DFT results

According to r²SCAN, Ca2Ru2O7 (Fd-3m) has a shear modulus of 95 GPa and a Young's modulus of 240 GPa.
At the r²SCAN level, YAuO2 (R-3m) shows a shear modulus of 28.4 GPa, a Young's modulus of 79.1 GPa, a Poisson ratio of 0.39, a density of 8.00 g/cm³, a hydrostatic bulk modulus of 120 GPa and a universal anisotropy index of 7.3.
According to r²SCAN, Nb4SiBi2 (I4/mcm) has a shear modulus of 72.3 GPa, a Young's modulus of 181 GPa, a Poisson ratio of 0.25, a density of 9.70 g/cm³, a hydrostatic bulk modulus of 117 GPa and a universal anisotropy index of 0.14.
According to r²SCAN, Hf4SbAsP2 (P-6m2) has a shear modulus of 81.1 GPa, a Young's modulus of 203 GPa, a Poisson ratio of 0.25, a density of 10.3 g/cm³, a hydrostatic bulk modulus of 136 GPa and a universal anisotropy index of 0.71.